Computed values

## orthorhombic CaB2S4 (space group Cccm), hole transport
HSE06 + spin-orbit coupling results
thermopower S with 1e+18 carriers/cm³ at 900 K: 696 μV K⁻¹
thermopower S with 1e+19 carriers/cm³ at 900 K: 498 μV K⁻¹
thermopower S with 1e+20 carriers/cm³ at 900 K: 303 μV K⁻¹
thermopower S with 1e+21 carriers/cm³ at 900 K: 126 μV K⁻¹